Computed values

Na2Te [Fm-3m], neutral Na vacancy, 24-atom cell, Te-rich | PBE | defect formation energy 1.13 eV
Ba4FeNiO8 [Pc, no. 7], neutral V_O (site 8 of 8), pure-element reservoirs, 28-atom supercell | PBE | defect formation energy 1.41 eV
ThSbTe [P4/nmm, no. 129], neutral V_Th, pure-element reservoirs, 24-atom supercell | r2SCAN | defect formation energy 1.97 eV
Sr2CrNpO6 [I4/m, no. 87], neutral V_O, oxygen-rich environment | r2SCAN+U | defect formation energy 5.17 eV
Al6N5P [P3m1, no. 156], neutral Li_i, pure-element reservoirs, 36-atom supercell | PET-OMat-S (machine-learned potential) | defect formation energy 1.02 eV
MgCd4Se3Te2 [Cm], neutral Te vacancy (next to 4 Cd), 30-atom cell, from the pure elements | SevenNet-0+D3(BJ) (machine-learned potential) | defect formation energy 2.21 eV
Hf7TiC4N4 [Pmm2, no. 25], neutral N_i, pure-element reservoirs, 32-atom supercell | PBE (remark: doubtful) | defect formation energy 3.17 eV
NbW2MoSi8 [P2/m, no. 10], neutral V_Si (next to 2 Nb, 5 Si and 3 W), pure-element reservoirs, 24-atom supercell | LDA | defect formation energy 3.32 eV
CuPt-ordered InGaAs2, neutral As_Ga, pure-element reservoirs, 28-atom supercell | LDA (remark: doubtful: it includes the strain energy of another functional's geometry) | defect formation energy 1.68 eV
Nb5Te4 [I4/m], neutral C interstitial, 27-atom cell, Te-rich | LDA (remark: doubtful: it includes the strain energy of another functional's geometry) | defect formation energy 1.65 eV
Sc4In3N7 [Cm, no. 8], neutral Sc_In (site 3 of 3), pure-element reservoirs, 42-atom supercell | PBE (remark: doubtful: it includes the strain energy of another functional's geometry) | defect formation energy -4.54 eV
spinel ZnGa2O4, neutral V_Zn, pure-element reservoirs, 28-atom supercell | SCAN (remark: doubtful: it includes the strain energy of another functional's geometry) | defect formation energy 6.79 eV